Simulation summary

compound  symmetry  functional  unit cell volume (8 atoms) [Å³]
Zr<sub>2</sub>Hf<sub>2</sub>CN<sub>3</sub>  P4/mmm  SevenNet-0 (machine-learned potential)  97.73